SnAuF8 (C2/c)
functional: r2SCAN
total spin moment per formula unit: 0.00 μB

CaBiTe2 (R-3m)
functional: r2SCAN
total spin moment per formula unit: 0.00 μB

CdCuO2 (C2/c)
functional: r²SCAN+U
total spin moment per formula unit: 0.00 μB

Ti3Bi2La2O12 (I4/mmm)
functional: r2SCAN
total spin moment per formula unit: 0.00 μB

NaNO2 (Imm2)
functional: r²SCANh
total spin moment per formula unit: 0.00 μB

Os4RuFe (P-6m2)
functional: r2SCAN
total spin moment per formula unit: 0.00 μB

Li16Ni4MoO32P7 (P1)
functional: r²SCAN+U
remark: the magnetic order is undecided
total spin moment per formula unit: 1.00 μB

Pd2Tb2O7 (Fd-3m)
functional: HSE06
remark: 4f moments left out
total spin moment per formula unit: 0.00 μB